1. Cu5Zn2Ge (Pm): r2SCAN unit cell volume (Z = 1) 99.52 Å³
2. WPBi (Pmn21): PBE unit cell volume 128.2 Å³, number of atoms in the cell 6, volume per atom 21.37 Å³